Calculations on the LaNiGa(112̄0) surface [P6₃/mmc, hexagonal] (4.3 Å film) with HSEsol yield a calculated electronic band gap of 0.00 eV. With r2SCAN+U+rVV10, we obtain for C₂H₁₂F₄N₂O₂V [P2₁, monoclinic] a mean N Bader volume of 12.8 Å³, a mean H Bader volume of 3.2 Å³, a mean V Bader volume of 7.1 Å³, a mean C Bader volume of 7.9 Å³, a mean O Bader volume of 17.5 Å³ and a mean F Bader volume of 14.7 Å³. Calculations on Cr₂HfS₄ [C2/m, monoclinic] (at 300 K) with r2SCAN (remark: metallic, and in good metals electrons carry most of the heat; the lattice part leaves out scattering by electrons, so may be too high) yield a lattice contribution to the thermal conductivity parallel to a of 3.0 W m-1 K-1, a lattice thermal conductivity κl in the b direction of 3.6 W m-1 K-1 and a phonon thermal conductivity parallel to c of 2.5 W m-1 K-1. Calculations on NaFeP₂O₆F₂ [P2₁/c, monoclinic] with r2SCAN+U yield a calculated minimum vertical gap between the valence and conduction bands of 2.94 eV. Calculations on holes in cubic PbTiO3 [Pm-3m] with r2SCAN + SOC yield a peak τ-scaled power factor σS²/τ at 300 K of 9.8 ×10¹⁰ W/(m K² s), a peak τ-scaled power factor σS²/τ at 600 K of 26 ×10¹⁰ W/(m K² s) and a peak τ-scaled power factor σS²/τ at 900 K of 59 ×10¹⁰ W/(m K² s). With r2SCAN+rVV10 with HSE06 band edges, we obtain for a film of orthorhombic NiGe (001) on tetragonal BiOF (001) (remark: this method failed a lab check: a barrier's change between two metals on one substrate) an electron barrier height of 0.707 eV and a hole barrier height of 3.50 eV. Calculations on LiAu₂ [Cmcm, orthorhombic] with r2SCAN yield an average QTAIM charge of Li of 0.88 e and an average QTAIM charge of Au of -0.44 e. With r2SCAN+rVV10 with HSE06 band edges, we obtain for a film of cubic TaIr₃ (100) on orthorhombic Ag₂O₃ (010) (remark: this method failed a lab check: a barrier's change between two metals on one substrate) an electron barrier height of 0.30 eV and a hole barrier height of 1.40 eV.